Calculated properties

| crystal | symmetry | functional | remark | result |
|---|---|---|---|---|
| V4CoNi3Si4 | Pmm2 | PBEsol | - | conventional cell volume 158.8 Å³; number of formula units Z 1 |
| MgFeGa | I4mm | SevenNet-0 (machine-learned potential) | not the ground state | conventional cell volume 87.94 Å³; number of atoms in the cell 6 |